DFT results

| crystal | symmetry | case | functional | remark | result | experimental value |
|---|---|---|---|---|---|---|
| Sc4Ir2Zn | R-3m | - | DFT (r2SCAN) | - | Sc 3d PDOS at EF (states/eV/Sc atom) 0.73; Ir 5d PDOS at EF (states/eV/Ir atom) 0.15; Zn 3d PDOS at EF (states/eV/Zn atom) 0.019 | - |
| BeIBr | Ima2 | - | r2SCAN+rVV10 | - | a-axis hole mass mh,a 3.1 m0; hole mass parallel to the c-axis 4.5 m0; hole eff. mass (b direction) 7.2 m0 | - |
| Cu3PS4 | Pmn21 | on the r2SCAN structure | DD-RSH-CAM with spin-orbit coupling | - | computed smallest direct gap 2.75 eV | - |
| LaMg2Ir | Cmcm | - | DFT (r2SCAN) | - | first-neighbor distance r(Mg–Ir) 2.76 Å; first-neighbor distance r(La–Ir) 3.00 Å | - |
| K3H(CO3) | R-3c | - | derived from HSE06, and from the study of self-trapping (r2SCAN+rVV10, with the carrier's self-interaction removed), with any spin-orbit correction | - | computed separation of the self-trapped hole level from the CBM (any SOC correction included in the gap) 4.56 eV | - |
| Y6Ge2PSe3 | C2/m | - | DFT (r2SCAN) | - | plasma energy 3.13 eV; √⟨v_F²⟩ 7.16 ×10⁵ m/s; interconnect figure of merit ρλ 37.1 ×10⁻¹⁶ Ω m²; min. plasma freq. 2.65 eV; maximum plasma frequency 3.46 eV; ρλ product along the best axis 31.6 ×10⁻¹⁶ Ω m² | - |
| La2Pd5Zn5 | Pmmm | - | DFT (r2SCAN) | - | 450 nm reflectance 44 %; 550 nm reflectance 50 %; 633 nm reflectance 58 %; 650 nm reflectance 60 % | - |
| Fe7Co | R-3m | (11-20) surface | DFT (r2SCAN) | - | WF 4.90 eV | - |
| Ti2TaBi (110) surface | P4/mmm | 4.9 Å slab | HISS | - | WF 4.19 eV | - |
| LiTaIrAl | F-43m | (001)-plane biaxial strain: +3% | DFT (r2SCAN) | - | computed minimum vertical band gap 1.378 eV | - |
| Ti4AlC2S (11-20) surface | P-6m2 | 4.7 Å slab | DFT (LDA) | - | near-Fermi-level density of states (DOS, window half-width ≈ 0.2 eV) 0.736 states/eV per atom | - |
| AgSbSe | Pnma | - | DFT (r2SCAN) | - | lowest optical phonon frequency at Γ (imaginary shown as negative) 13.66 1/cm; κl,avg (300 K) 0.931 W/m·K; Tr(κL)/3 at room temperature with zero isotopic mass variance 0.933 W/m·K | - |
| Hf2TiSeS5 | P1 | - | rVV10 | - | hole effective mass (harmonic mean over directions) 0.601 m0; Hill-averaged shear modulus GH 25.22 GPa; E_Hill 62.38 GPa; frequency of the highest optical mode at Γ in the computed cell 318.8 1/cm; energy of mixing ΔE_mix (reference states: Hf2TiSe6 and Hf2TiS6, both in space group R-3) 0.687 meV atom⁻¹; Poisson's ratio from the Hill-averaged bulk and shear moduli 0.237 | - |
| AgCuGaF6 | C2/c | 300 K | DFT (r2SCAN) | - | third-order force as a percentage of the second-order force for classical thermal displacements 22; % of heat-carrying phonon scattering from 4ph processes 17; Wigner coherence term as a percentage of total κL 33 | - |
| SrRuO3 | I4/mcm | (110) surface, ending in O over Ru2O2 | DFT (r2SCAN) | - | WF 4.76 eV | SrRuO3 (perovskite, Pnma): work function = 5.2 eV |
| AlMoO4F | C2/c | - | hybrid DFT (HSE06) | - | computed smallest direct gap 5.51 eV; crystal density 3.50 g cm⁻³; signed distance to the hull of all other phases (positive above) 25 meV atom⁻¹ | - |
| MgFeV(P2O7)2 | P1 | 600 K | r2SCAN+U | - | κL ∥ a (within one 100 nm grain) 1.9 W/m·K; intragrain lattice thermal conductivity along b for a grain size of 100 nm 1.6 W/m·K; lattice contribution to the thermal conductivity along c within one grain of size 100 nm 1.4 W/m·K | - |
| rutile-type TaO2 | - | - | DFT (r2SCAN) | - | enthalpy of formation -2.81 eV per atom | - |
| InAs/In0.25Al0.75As0.4375Sb0.5625 heterostructure (substrate: InP(001)) | - | - | HSE06+SOC | - | conduction band discontinuity ΔEc (positive if higher in the second layer) 1.14 eV; valence band discontinuity ΔEv (positive if higher in the first layer) -0.105 eV; computed Eg(first layer) 0.319 eV; computed Eg(second layer) 1.35 eV | - |
| BiGaAlSe4 | P4/nnc | - | r2SCAN+rVV10 | - | formation energy relative to the convex hull 2 meV atom⁻¹; E_coh per atom 3.62 eV per atom; crystal density 5.47 g cm⁻³; ΔHf (incl. SOC) -0.713 eV per atom | - |
| Hf2FeAl3 | P63/mmc | - | DFT (r2SCAN) | - | Hf 5d PDOS at EF (states/eV/Hf atom) 0.83; Fe 3d PDOS at EF (states/eV/Fe atom) 0.93; Al 3p PDOS at EF (states/eV/Al atom) 0.14 | - |
| K2Pt(CN)6 | P-31m | - | DFT (r2SCAN) | - | electron Fröhlich coupling constant 10.0; effective longitudinal optical phonon frequency 23 meV | - |
| TaSe2 | - | nanosheet, parallel-stacked bilayer, Se on top of Ta | HSE06+D3(BJ) | - | near-Fermi-level density of states (DOS, window half-width ≈ 0.2 eV) 0.472 states/eV per atom | - |
| 4H-SiC | P63mc | (Mg_Si–C_i) defect complex | DFT (r2SCAN) | Mg_Si–C_i(+2) can rearrange into a lower defect; Mg_Si–C_i can rearrange into a lower defect | E(+/2+) - E_VBM 0.56 eV | - |